r2SCAN+U predicts that KCr4O8 (I4/m) has a conventional cell volume (26 atoms) of 280.8 Å³ and a volume per atom of 10.80 Å³.
r2SCAN+rVV10 gives Cu3Sb (I4/mmm, #139) a conventional cell volume (8 atoms) of 114.1 Å³ and a volume per atom of 14.26 Å³.
PET-MAD-S 1.6 (machine-learned potential) gives SnAu2Ag4In5 (Cm, #8) (remark: doubtful: it relaxed to a cell whose proportions differ from the given one's by over 8%) a conventional cell volume of 519.8 Å³ and a number of formula units Z of 2.
PET-OMAD-S+D3(BJ) (machine-learned potential) predicts that CsNa2SbSeS3 (Cm, #8) has a conventional cell volume (Z = 2) of 434.3 Å³.